hafnium nitride Hf11N12 (P-1), interstitial S atom by r2SCAN -> Eb of one added S atom -3.64 eV, volume occupied by a single inserted S atom 12.5 Å3, Δμ_tot of the cell upon incorporation of a single S atom 0.00 Bohr magnetons